First-principles data

Compound  Symmetry  Method  Remark  Magnetic moment [μB per formula unit]
orthorhombic Cu2Y2O5  Pnma, #62  r2SCAN+U  -  0.00
tetragonal STO  I4/mcm, #140  GGA-PBEsol  -  0.00
rhombohedral Ni2Ca9Sr9  R3m, #160  r²SCAN  -  0.00
hexagonal TiZr3Ge5  P6_3/mcm, #193  r²SCAN  -  0.00
monoclinic NbTiVS6  Cm, #8  LDA  -  0.00
TlAg2(CO3)2  P-1  r²SCAN  -  0.00
orthorhombic CdBaSiS4  Ama2, #40  GGA-PBEsol  -  0.00
rhombohedral PtTi3N  R-3c, #167  r²SCAN  -  0.00
tetragonal MnTl2BrCl5  I4mm, #107  r²SCAN  another spin order may be lower  3.00
tetragonal Mg4Ca5Ge4  I4/m, #87  r²SCAN  -  0.00
trigonal TaZr8NaC8Sb2  P31m, #157  r²SCAN  -  0.00
hexagonal Pb3MgLi5  P6_3/mcm, #193  r²SCAN  -  0.00
cubic Ag3TcCs4P4  P-43m, #215  r²SCAN  -  0.00
CaLu2O4  R-3m  r²SCAN  -  0.00
orthorhombic MoW2Ta3N4  Amm2, #38  r²SCAN  -  0.00
triclinic Fe3SI4  P1, #1  r2SCAN+U+rVV10  -  0.00
Ba3GaN3  R-3c  r²SCAN  -  0.00
BaSr(O2)2  C2/m  r²SCAN  -  0.00
triclinic MoBi12Sb11Te35S  P1, #1  r2SCAN+rVV10  the magnetic order is undecided  3.0
orthorhombic Sr2KCsCl6  Immm, #71  r²SCAN  -  0.00
monoclinic Cu2Ag2Co3  C2/m, #12  LDA  another spin order may be lower  4.55
tetragonal In3AuNd  I4mm, #107  r²SCAN  another spin order may be lower  3.60
Zn4TeS3  I-42m  r2SCAN+rVV10  -  0.00
Ti3Ir3Bi2Sb  P3m1  r2SCAN+D4  -  0.00